Calculated properties

Compound & Space group & Functional & Phonon-limited resistivity at 300 K along the most conductive direction (r2SCAN, with any spin-orbit correction) [μΩ·cm] \\
\hline
Zn₂Ni₅Ge & I4/mmm & r²SCAN & 10.46 \\
YCa & R-3m & r²SCAN & 78.24 \\
TmLa₂Si₂ & P4/mbm & r²SCAN & 126.42 \\